Compound & Symmetry & Functional & Result \\
\hline
Y₂FeGe₂ & C2/m, #12 & r2SCAN & distance to the convex hull 56 meV/atom; energy of cohesion 4.86 eV/atom; density of states at the Fermi level 0.48 per eV per atom; γ_band 5.70 mJ/(mol K²); theoretical density 6.17 g/cm^3 \\
PdCuZn & P21/m & r2SCAN & distance to the convex hull 105 meV/atom; energy of cohesion 3.45 eV/atom; density of states at the Fermi level 0.34 per eV per atom; γ_band 2.43 mJ/(mol K²); theoretical density 9.81 g/cm^3 \\
Sc2PdIn & P4/mmm & r2SCAN & distance to the convex hull 29 meV/atom; energy of cohesion 4.36 eV/atom; density of states at the Fermi level 0.60 per eV per atom; γ_band 5.68 mJ/(mol K²); theoretical density 6.39 g/cm^3 \\
La₃IrSb & Pnma, #62 & r2SCAN+rVV10 & distance to the convex hull 0.0 meV/atom; energy of cohesion 5.64 eV/atom; density of states at the Fermi level 0.81 per eV per atom; γ_band 9.55 mJ/(mol K²); theoretical density 7.99 g/cm^3; formation energy with SOC -1.019 eV/atom \\
Zr₂Se₂S & C2/c, #15 & r2SCAN & distance to the convex hull 60 meV/atom; energy of cohesion 5.51 eV/atom; density of states at the Fermi level 0.50 per eV per atom; γ_band 5.90 mJ/(mol K²); theoretical density 5.52 g/cm^3 \\
Sr₂CePaN₄ & P2/m, #10 & r2SCAN & distance to the convex hull 20 meV/atom; energy of cohesion 5.66 eV/atom; density of states at the Fermi level 0.40 per eV per atom; γ_band 7.44 mJ/(mol K²); theoretical density 7.27 g/cm^3; formation energy with SOC -1.540 eV/atom \\
SrAgSb₂ & P4/nmm, #129 & r2SCAN+rVV10 & distance to the convex hull 72 meV/atom; energy of cohesion 3.26 eV/atom; density of states at the Fermi level 0.57 per eV per atom; γ_band 5.32 mJ/(mol K²); theoretical density 6.60 g/cm^3; formation energy with SOC -0.588 eV/atom \\
FeRh₄AgGa₂ & P4/mmm, #123 & r2SCAN & distance to the convex hull 65 meV/atom; energy of cohesion 4.76 eV/atom; density of states at the Fermi level 0.34 per eV per atom; γ_band 6.48 mJ/(mol K²); theoretical density 10.62 g/cm^3 \\
La₂CoNi₂ & C2/m, #12 & r2SCAN & distance to the convex hull 85 meV/atom; energy of cohesion 4.50 eV/atom; density of states at the Fermi level 0.67 per eV per atom; γ_band 7.85 mJ/(mol K²); theoretical density 7.19 g/cm^3 \\
LaPtGa₂Ge & I4mm, #107 & r2SCAN & distance to the convex hull 0.0 meV/atom; energy of cohesion 4.77 eV/atom; density of states at the Fermi level 0.27 per eV per atom; γ_band 3.15 mJ/(mol K²); theoretical density 9.00 g/cm^3; formation energy with SOC -0.925 eV/atom \\
Cr₂GeVSe₆ & R3, #146 & r2SCAN & distance to the convex hull 101 meV/atom; energy of cohesion 3.72 eV/atom; density of states at the Fermi level 0.41 per eV per atom; γ_band 9.6 mJ/(mol K²); theoretical density 5.60 g/cm^3 \\
IrBi₄ & I4₁/a, #88 & r2SCAN+rVV10 & distance to the convex hull 124 meV/atom; energy of cohesion 3.47 eV/atom; density of states at the Fermi level 0.37 per eV per atom; γ_band 4.40 mJ/(mol K²); theoretical density 12.15 g/cm^3; formation energy with SOC 0.142 eV/atom \\
MgHfTi & P4/nmm & r2SCAN & distance to the convex hull 55 meV/atom; energy of cohesion 4.21 eV/atom; density of states at the Fermi level 0.67 per eV per atom; γ_band 4.71 mJ/(mol K²); theoretical density 6.70 g/cm^3; formation energy with SOC 0.044 eV/atom \\
Ti₃Mo₃B₄ & Amm2, #38 & r2SCAN & distance to the convex hull 17 meV/atom; energy of cohesion 6.28 eV/atom; density of states at the Fermi level 0.35 per eV per atom; γ_band 8.1 mJ/(mol K²); theoretical density 6.98 g/cm^3 \\
Mn2FeSn & Imm2 & r2SCAN & distance to the convex hull 58 meV/atom; energy of cohesion 3.58 eV/atom; density of states at the Fermi level 0.49 per eV per atom; γ_band 4.60 mJ/(mol K²); theoretical density 7.70 g/cm^3; formation energy with SOC 0.014 eV/atom \\
Mg₈Pt₆Sb & R3̄, #148 & r2SCAN & distance to the convex hull 109 meV/atom; energy of cohesion 4.08 eV/atom; density of states at the Fermi level 0.41 per eV per atom; γ_band 14.7 mJ/(mol K²); theoretical density 8.83 g/cm^3; formation energy with SOC -0.686 eV/atom \\